First-principles data

formula, space group, method, remark, result
cubic LaYGaAl, F-43m, r2SCAN, -, number of 4s electrons per gallium atom in filled states 1.2; Ga 4s-band center vs. EF (occupied states) -6.14 eV; number of 4p electrons per gallium atom in filled states 2.0; Ga 4p-band center vs. EF (occupied states) -1.83 eV; number of 3p electrons per aluminum atom in filled states 2.0; Al 3p-band center vs. EF (occupied states) -1.71 eV
TmMg(100) on a SrO(100) substrate, -, r2SCAN+rVV10, -, d_min (film–substrate) 2.23 angstrom; dipole-induced potential shift at the interface 2.74 eV
orthorhombic ordered In0.5Al0.5P, Pmmn, PBEsol, -, volume 18.2 Å³ per atom
tetragonal MoO2(100)/PtF4(100), -, r2SCAN+rVV10 with HSE06 band edges, this method failed a lab check: a barrier's change between two metals on one substrate, electron Schottky barrier 1.22 eV; hole Schottky barrier 2.08 eV